Computed values

At the PET-MAD-S 1.6 (machine-learned potential) level, tetragonal ZrTiSi in P4/nmm, no. 129 shows a cell volume V of 106.9 Å³ and a number of atoms in the cell of 6.